| Crystal | Space group | Method | r2SCAN-calculated energy of nondissociative adsorption of NH₃ [eV] |
|---|---|---|---|
| La₄Au₃Ge (001) | Pmm2 | r2SCAN meta-GGA | -0.74 |